DFT results

Q: What does r2SCAN give for Nb2Co2Al (P4/mbm)?
A: The volume is 14.5 Å³/atom.

Task: estimate the vdW-DF-cx result for Cd2Pb (Fm-3m).
Answer: volume 28.6 Å³/atom